Formula, Symmetry, Method, Theoretical layer band gap [eV]
Pd2Se3Ta, P21/m, r2SCAN+rVV10, 0.00
C4H5CdClN2O3, P21/c, DFT-HSE06, 5.51
Ni2VTe3, P21/m, r2SCAN+rVV10, 0.00
Al2CaH16N8, Pc, r2SCAN+rVV10, 3.62
O2Pd, P-3m1, DFT-HSE06, 3.17
AlSe, P63mc, DFT-HSE06, 2.68
CoSe, P4/nmm, r2SCAN+rVV10, 0.00
BaH2S2, P-3m1, DFT-HSE06, 4.88